DFT-r2SCAN run on Cu2MgSiTeSe3 (space group Cm), T = 600 K finished: median mean free path of heat-carrying phonons = 59 nm, median speed of heat-carrying phonons = 2.2 km s⁻¹, thermal-conductivity-weighted median phonon lifetime = 19 ps
DFT-r2SCAN run on alpha-ZnP2O6 (space group C2/c), at 600 K finished: median mean free path of heat-carrying phonons = 2.3 nm, median speed of heat-carrying phonons = 3.2 km s⁻¹, thermal-conductivity-weighted median phonon lifetime = 0.70 ps
DFT-r2SCAN run on Zn2GeSiN4 (space group I-4), T = 300 K finished: median mean free path of heat-carrying phonons = 410 nm, median speed of heat-carrying phonons = 4.5 km s⁻¹, thermal-conductivity-weighted median phonon lifetime = 85 ps
DFT-r2SCAN run on fluorite-type PtSn2, T = 600 K finished: median mean free path of heat-carrying phonons = 4.2 nm, median speed of heat-carrying phonons = 1.6 km s⁻¹, thermal-conductivity-weighted median phonon lifetime = 2.7 ps